Calculated properties

crystal & symmetry & method & result \\
\hline
Ga1 S9 Sb1 Sm4 & No. 41 & r2SCAN & unit cell volume 2771 Å³; number of atoms in the cell 120 \\
Bi1 Pb2 S6 Sb1 & No. 12 & vdW-DF-cx & conventional cell volume (Z = 2) 523.0 Å³ \\
Ca4 Ga1 In1 & No. 15 & r2SCAN & unit cell volume (24 atoms) 763.0 Å³ \\
D022 vanadium trialuminide & No. 139 & LDA & conventional cell volume (8 atoms) 112.5 Å³; volume per atom 14.06 Å³ \\
Cd1 Cs2 H6 Hg1 & No. 225 & PET-MAD-S 1.6 (machine-learned potential) & volume of the unit cell (40 atoms) 625.0 Å³; volume per atom 15.63 Å³ \\
Bi1 Lu1 O8 V2 & No. 82 & MACE-MPA-0+D3(BJ) (machine-learned potential) & cell volume V (24 atoms) 292.9 Å³ \\
InGaSe3 & R3m & r²SCAN+D3(BJ) & unit cell volume (hexagonal axes) 352.2 Å³; number of atoms in the cell 15 \\
Pd1 Pt1 Sb2 & No. 164 & OFR2 & unit cell volume 81.78 Å³; number of formula units Z 1; volume per atom 20.45 Å³ \\